Computed values

Compound, Space group, Method, Result
InAu3Ag3, P63/m, DFT (r2SCAN), Ag 4d PDOS at E_F (states/eV/Ag atom) 0.048; Au 5d PDOS at E_F (states/eV/Au atom) 0.072; In 5s PDOS at E_F (states/eV/In atom) 0.12; In 5p PDOS at E_F (states/eV/In atom) 0.45
AlAu4Mg5, P4/mmm, DFT (r2SCAN), Au 5d PDOS at E_F (states/eV/Au atom) 0.050; Al 3p PDOS at E_F (states/eV/Al atom) 0.46
RhRu5Y6, Immm, DFT (r2SCAN), Y 4d PDOS at E_F (states/eV/Y atom) 0.35; Ru 4d PDOS at E_F (states/eV/Ru atom) 0.48; Rh 4d PDOS at E_F (states/eV/Rh atom) 0.29
Cu3Pt12Pd, P4/mmm, DFT (r2SCAN), Pd 4d PDOS at E_F (states/eV/Pd atom) 0.82; Pt 5d PDOS at E_F (states/eV/Pt atom) 0.85; Cu 3d PDOS at E_F (states/eV/Cu atom) 0.26
Sr3Pd8Ag, R3m, DFT (r2SCAN), Sr 4d PDOS at E_F (states/eV/Sr atom) 0.20; Pd 4d PDOS at E_F (states/eV/Pd atom) 0.59; Ag 4d PDOS at E_F (states/eV/Ag atom) 0.017
Sn3GaBa2, Pmm2, DFT (r2SCAN), Ba 5d PDOS at E_F (states/eV/Ba atom) 0.53; Ga 4s PDOS at E_F (states/eV/Ga atom) 0.12; Ga 4p PDOS at E_F (states/eV/Ga atom) 0.41; Sn 5s PDOS at E_F (states/eV/Sn atom) 0.13; Sn 5p PDOS at E_F (states/eV/Sn atom) 0.40
ordered Ta2W0.5Mo0.5, P4/mmm, DFT (r2SCAN), Ta 5d PDOS at E_F (states/eV/Ta atom) 0.70; W 5d PDOS at E_F (states/eV/W atom) 0.87; Mo 4d PDOS at E_F (states/eV/Mo atom) 0.90
CuPd14Ti, P4/mmm, DFT (r2SCAN), Ti 3d PDOS at E_F (states/eV/Ti atom) 0.26; Pd 4d PDOS at E_F (states/eV/Pd atom) 1.06; Cu 3d PDOS at E_F (states/eV/Cu atom) 0.16